Computed values

At the r²SCAN+U level, CoMn3O8 [R-3m] shows a magnetic moment per atom of 0.8 μB per atom. At the r²SCAN+rVV10 level, Fd-3m ZrW2(110) on Fm-3m NiSi2(110) shows a work of separation (WoS) of 4.34 J/m2, a minimum interfacial distance of 2.45 Å and a work function difference (film minus the substrate) of -0.55 eV. According to r²SCAN+U, CsMnO12P4 [P21] has an energy above hull (E_hull) of 0.0 meV atom⁻¹ and a mass density of 3.22 g/cc. According to HSE06, As4BeGeSiZn [P1] has a volume of 21 Å³/atom.